DFT results

Cu2Au9Be in Cmcm, (001) surface by PET-MAD → adsorption energy of intact H₂O from a machine-learned potential, with geometries optimized by the same potential -0.27 eV